Simulation summary

DFT-PBE gives α-tungsten carbide a volume of the unit cell of 21.11 Å³ and a number of formula units Z of 1. DFT (r2SCAN) predicts that Co4GeP3 in Pm has a volume of the unit cell (Z = 1) of 92.96 Å³. DFT-PBE gives GeOSe in P4/nmm a volume of the unit cell of 127.1 Å³, a number of atoms in the cell of 6 and a volume per atom of 21.18 Å³. DFT-PBE gives Be2TeS in P-4m2 a volume of the unit cell of 73.77 Å³ and a number of atoms in the cell of 4. r2SCAN+U gives Li2NiSiO4 in Fmm2 a volume of the unit cell of 319.7 Å³ and a number of formula units Z of 4. SevenNet-l3i5 (machine-learned potential) gives tetrataenite (NiFe) a volume of the unit cell of 22.52 Å³, a number of atoms in the cell of 2 and a volume per atom of 11.26 Å³. r2SCAN+rVV10 predicts that ZnSn2As3 in Imm2 has a volume of the unit cell (Z = 2) of 317.0 Å³ and a volume per atom of 26.42 Å³. SevenNet-l3i5 (machine-learned potential) gives ScSbO4 in I-4 a volume of the unit cell of 326.3 Å³ and a number of formula units Z of 2.